First-principles data

crystal & symmetry & functional & ΔE$_f$ [eV atom⁻¹] \\
\hline
monoclinic Cr$_5$Al & #12 & PET-OMat-S (machine-learned potential) & -0.03 \\